Computed values

crystal & symmetry & functional & σ_abs/V for a small spherical nanoparticle in water at λ = 400–700 nm [μm²/μm³] & σ_abs/V for a small spherical nanoparticle in water at λ = 700–1350 nm [μm²/μm³] \\
\hline
tetragonal intermetallic Sc5Ni2PtIn2 & P4/mbm & r2SCAN meta-GGA & 16 & 5.8 \\